Computed values

orthorhombic perovskite TbRhO₃, at 300 K by r2SCAN -> lattice thermal conductivity 5.7 W/(m K), isotopically pure lattice thermal conductivity 5.8 W/(m K), lattice thermal conductivity in 100 nm grains 4.2 W/(m K), lattice thermal diffusivity 2.0 mm²/s, isochoric heat capacity 2.81 MJ/(m³ K), heat capacity weighted anharmonic linewidth percent of frequency 2.1
Ca8PdAu2 (space group Cm) by r2SCAN -> states at the Fermi level per eV per atom of its element (Ca 3d) 0.53, states at the Fermi level per eV per atom of its element (Pd 4d) 0.080, states at the Fermi level per eV per atom of its element (Au 5d) 0.038
Zr-Ir-Pt-Zn compound ZrIrPtZn (space group No. 119) by HSE06 -> calculated band gap 0.00 eV
RbSc₅Te₈ (rubidium scandium telluride) (space group No. 12) by r2SCAN+rVV10 -> volume 31.4 Å³ per atom
C₁₅H₁₅BrN₂O₃ (space group No. 2) by r2SCAN+rVV10 -> electrons per atom (filled shells, N 2p) 3.2, band centre from the valence band top (filled shells, N 2p) -4.86 eV, electrons per atom (filled shells, Br 4p) 5.0, band centre from the valence band top (filled shells, Br 4p) -2.35 eV
C₈H₁₀BaN₂O₇ (space group No. 15) by HSE06 -> calculated band gap 5.40 eV
CeHf₂MoO₈ (cerium hafnium molybdenum oxide) (space group No. 65) by r2SCAN+U -> electrons per atom (filled shells, Mo 4d) 3.6, band centre from the valence band top (filled shells, Mo 4d) -3.58 eV, electrons per atom (filled shells, O 2p) 4.9, band centre from the valence band top (filled shells, O 2p) -3.44 eV
Rb₂UPuSe₆ (rubidium uranium plutonium selenide) (space group No. 225) by r2SCAN+rVV10 -> nearest neighbours (U–Se) 2.66 Å, nearest neighbours (Pu–Se) 2.77 Å, nearest neighbours (Rb–Se) 3.84 Å
Nb₂VSe₆ (niobium vanadium selenide) (space group No. 2) by r2SCAN+rVV10 -> log moment slope with log volume 1.03, hydrostatic bulk modulus 27.9 GPa
Sc₃AgAl₃Ge₂ (scandium silver aluminum germanide) (space group No. 189) by PET-OMAD-S (machine-learned potential) -> lowest optical phonon at the zone centre (negative if imaginary) 97.97 cm⁻¹
hexagonal ScB₂(10-11) deposited on cubic CaS(100) by r2SCAN+rVV10 -> shortest distance across 2.00 Å, interface dipole 1.57 eV
Ba2Be2O(BO3)2 (space group P-6c2) by r2SCAN -> nearest neighbours (B–O) 1.38 Å, nearest neighbours (Be–O) 1.59 Å, nearest neighbours (Ba–O) 2.70 Å
Sr₂AgGaN (strontium silver gallium nitride) (space group No. 11) by r2SCAN -> states at the Fermi level per eV per atom of its element (Sr 4d) 0.45, states at the Fermi level per eV per atom of its element (Ag 4d) 0.032, states at the Fermi level per eV per atom of its element (Ga 4s) 0.078, states at the Fermi level per eV per atom of its element (Ga 4p) 0.47, states at the Fermi level per eV per atom of its element (N 2p) 0.22
Y₂RuRhGe₂ (yttrium ruthenium rhodium germanide) (space group No. 26), 99Ru Mössbauer parameters by r2SCAN -> isomer shift against Ru metal (Ru) -0.36 mm/s, quadrupole coupling (Ru) 0.48 mm/s, field gradient Vzz (Ru) 6.17 ×10²¹ V/m², field gradient's asymmetry (Ru) 0.35
Co₂HfSi (cobalt hafnium silicide) (space group No. 63) by r2SCAN -> energy above hull 50 meV/atom, cohesive energy 5.71 eV/atom, density 10 g/cm³, formation energy with spin-orbit coupling -0.592 eV/atom
YTa2N4 (space group Cmcm), (130) surface by r2SCAN -> work function 2.41 eV
HfVRuNi (space group P4mm) by LDA -> density of states within about 0.2 eV of the Fermi level 1.093 states/eV per atom, mean Fermi velocity 2.249 10⁵ m/s
Co₃Ge (cobalt germanide) (space group No. 225) by r2SCAN with spin–orbit coupling -> spin magnetisation 1.12 T
Sc₂O₂S (space group No. 194), (0001) surface plane, O-terminated, with Sc beneath, from the bulk band edges by r2SCAN -> surface ionization energy 5.52 eV
InGaAsP (space group No. 160) by r2SCAN+rVV10 and r2SCAN (remark: signs depend on the cell's orientation) -> piezoelectric stress coefficient (e15) 0.07 C/m², piezoelectric stress coefficient (e22) 0.14 C/m², piezoelectric stress coefficient (e31) 0.07 C/m², piezoelectric stress coefficient (e33) -0.14 C/m²
Hf₃O₃N₂ (space group No. 63) by r2SCANh -> electronic permittivity 4.76, lowest optical vibration at Γ 89 cm⁻¹, highest vibration at Γ, with the longitudinal shift 793 cm⁻¹
SrCaCuO₃ (space group No. 71), disordered solid solution by r2SCAN -> volume 13.4 Å³ per atom
CdGa4As4S (space group R3m) by r2SCAN -> energy above hull 7 meV/atom, cohesive energy 3.20 eV/atom, density 5.17 g/cm³
Ba₈Au₂Ge (barium gold germanide) (space group No. 8) by r2SCAN -> energy above hull 91 meV/atom, cohesive energy 2.86 eV/atom, density 4.90 g/cm³, formation energy with spin-orbit coupling -0.400 eV/atom
Cs₂Pt₃Se₄ (cesium platinum selenide) (space group No. 69), at 300 K by r2SCAN+rVV10 -> cubic forces at classical thermal displacements percent of harmonic 21, four phonon percent of heat carrying phonons scattering 16, tunnelling percent of conductivity 4
Zn2SiTe4 (space group I-4) by G₀W₀@r2SCAN (with r2SCAN's spin-orbit coupling added) -> calculated excess of the least direct gap over the band gap by G0W0 with spin-orbit coupling 0.14 eV
RbKHg₂Cl₆ (rubidium potassium mercury chloride) (space group No. 15) by r2SCAN+rVV10 -> mean Bader charge (Rb) 0.87 e, mean Bader charge (K) 0.84 e, mean Bader charge (Hg) 0.90 e, mean Bader charge (Cl) -0.59 e
Zn₄P₆N₁₂S (space group No. 217), S-on-Zn antisite defect (S_Zn), in equilibrium with the phases into which the crystal would decompose by r2SCAN with HSE06 band edges -> formation energy with Fermi level at valence band top (charge +3) 2.57 eV, formation energy with Fermi level at valence band top (charge +2) 2.68 eV, formation energy with Fermi level at valence band top (charge +1) 3.55 eV, formation energy with Fermi level at valence band top (charge 0) 5.20 eV, formation energy with Fermi level at valence band top (charge -1) 7.54 eV, formation energy with Fermi level at valence band top (charge -2) 10.45 eV
ordered Mg₀.₂₅Zn₀.₇₅S (space group No. 215), Ni incorporated on the Mg sublattice (Ni_Mg) by HSE06 -> transition level above valence band (+1/0) 0.09 eV, transition level below conduction band (+1/0) 3.48 eV, transition level above valence band (0/-1) 2.56 eV, transition level below conduction band (0/-1) 1.01 eV
ordered Zr₀.₅Ti₀.₅Si (space group No. 11) by r2SCAN (remark: metallic, and in good metals electrons carry most of the heat) -> electronic thermal conductivity by Wiedemann Franz at 300 K 33 W/(m K), bulk over shear modulus 1.52, longitudinal sound speed 7.51 km/s, transverse sound speed 4.44 km/s, mean sound speed 4.92 km/s, Debye temperature 578 K, minimum lattice thermal conductivity 1.4 W/(m K)
HfZr3Ni2 (space group P4mm) by r2SCAN -> plasma frequency 3.65 eV, rms Fermi velocity 3.57 ×10⁵ m/s, resistivity times mean free path 14.8 ×10⁻¹⁶ Ω m², lowest plasma frequency 3.60 eV, highest plasma frequency 3.74 eV, resistivity times mean free path along best axis 14.2 ×10⁻¹⁶ Ω m²
Eu₂BiH (europium bismuth hydride) (space group No. 129) by r2SCAN+rVV10 -> energy of formation -1.00 eV per atom